ThGeSe (Imm2)
functional: r²SCAN+rVV10
cell volume: 288.1 Å³
number of formula units Z: 4
volume per atom: 24.01 Å³